formula, symmetry, theory, photon energy at which the direct absorption coefficient reaches 1 μm⁻¹ [eV], calculated absorption onset relative to the band gap [eV], photon energy at which the direct absorption coefficient reaches 10 μm⁻¹ [eV], α_direct at λ = 589 nm [per μm], ideal solar conversion efficiency of a 0.5 micron thick PV cell without phonon-assisted absorption [%]
K3Ce2ScS6, C2/m, r2SCAN+rVV10 shifted to the HSE06 gap, 2.87, 0.07, 5.33, 0.00, 5.3